Simulation summary

crystal	symmetry	method	remark	total magnetic moment per atom [Bohr magnetons per atom]
Ga(OH)F2	Cc, no. 9	r2SCAN+rVV10	-	0.00
2-manganese tetraphosphide	-	GGA-PBE	-	0.00
Y3Sc3RuTe2	P-62m	GGA-PBE	-	0.00
Ra2SrI6	P-3m1, no. 164	r2SCAN+rVV10	-	0.00
λ-tantalum(V) oxide	Pbam, no. 55	r2SCAN meta-GGA	-	0.00
KBaScH6	P-6, no. 174	r2SCAN+rVV10	-	0.00
LiScAu2Sb2	P-4m2	r2SCAN+rVV10	-	0.00
La2Ni2I	P-6m2, no. 187	GGA-PBEsol	-	0.00
Nd4Te3S4	C2/m, no. 12	GGA-PBE	4f moments left out	0.00
Zn4N2BrCl	P21	r2SCAN meta-GGA	-	0.00
NaCa2N	P-3m1, no. 164	r2SCAN meta-GGA	-	0.00
Cs3NiCl5	Cmcm, no. 63	r2SCAN+U	-	0.00
Tl2HgSb2Te5	Cm, no. 8	r2SCAN+rVV10	-	0.00
Y3PS3	R3c, no. 161	r2SCAN+rVV10	-	0.00
Ag3CuS2	I41/a, no. 88	r2SCAN meta-GGA	-	0.00
Li5YO4	C2/m, no. 12	r2SCANh	-	0.00
KLi6TaO6	R-3m, no. 166	r2SCAN meta-GGA	-	0.00
potassium pentafluoroaluminate	P4/mmm, no. 123	r2SCAN meta-GGA	-	0.00
MoRuBe2	Fm-3m, no. 225	GGA-PBE	-	0.00
Na2Li2MgP2	R-3m, no. 166	r2SCAN+rVV10	-	0.00
MgNi3O4	Pm-3m	r2SCAN+U	-	0.00
LuF2	Fm-3m, no. 225	r2SCAN meta-GGA	-	0.29
PbSn2ClF5	Cm, no. 8	r2SCAN+rVV10	-	0.00
TlCuCoWO6	P-1, no. 2	r2SCAN+U	-	0.00
AuScO2	R-3m, no. 166	GGA-PBEsol	-	0.00
Rb3BiO4	P2/c, no. 13	GGA-PBE	-	0.00
CsPd2P2	Cmcm, no. 63	r2SCAN meta-GGA	-	0.00
Mn4TlAs3	P4/mmm, no. 123	r2SCAN meta-GGA	-	0.00
Sr2PCl	C2/m, no. 12	r2SCAN meta-GGA	-	0.00
LaTiN2	P4/nmm, no. 129	GGA-PBEsol	-	0.00
Fe(BF4)F	C2/c, no. 15	r2SCAN+U	-	0.00
LiNdTi2O6	Pmc21, no. 26	GGA-PBEsol	4f moments left out	0.00